DFT results

Calculations on electrons in Mg2CdO3 (P-3m1) with HSE06+SOC yield a Seebeck coefficient at 600 K (doping 1e+18 per cm³) of -441 μV/K, a Seebeck coefficient at 600 K (doping 1e+19 per cm³) of -248 μV/K and a Seebeck coefficient at 600 K (doping 1e+20 per cm³) of -90 μV/K.

With r²SCAN+SOC, we obtain for electrons in the conduction band of NaDyS₂ (R3̄m, #166) a Seebeck coefficient at 600 K (doping 1e+18 per cm³) of -625 μV/K, a Seebeck coefficient at 600 K (doping 1e+19 per cm³) of -427 μV/K, a Seebeck coefficient at 600 K (doping 1e+20 per cm³) of -235 μV/K and a Seebeck coefficient at 600 K (doping 1e+21 per cm³) of -83 μV/K.